Compound, Symmetry, Functional, Result
Ga2Al2PAs3, "Fmm2, No. 42", DFT-PBEsol, unit cell volume (32 atoms) 707.4 Å³
VNi2Zn3, "P4/mmm, No. 123", r2SCAN+rVV10, unit cell volume 72.26 Å³; number of formula units Z 1
Sr2LuBiO6, C2/m, DFT-r2SCAN, unit cell volume (Z = 2) 293.4 Å³
La3ThV4O12, "Pm, No. 6", DFT-r2SCAN, unit cell volume (Z = 1) 244.2 Å³; volume per atom 12.21 Å³
stannite-type Cu2HgGeS4, -, r2SCAN+SOC, unit cell volume (Z = 2) 317.3 Å³; volume per atom 19.83 Å³
RuPdSi4, "R-3m, No. 166", DFT-PBEsol, "unit cell volume (hexagonal axes, 18 atoms) 275.9 Å³; volume per atom 15.33 Å³"
Hf2GeO2, "P-1, No. 2", DFT-r2SCAN, unit cell volume 1148 Å³; number of formula units Z 16
NbRuRhPt, "Pmmm, No. 47", DFT-r2SCAN, unit cell volume (4 atoms) 59.05 Å³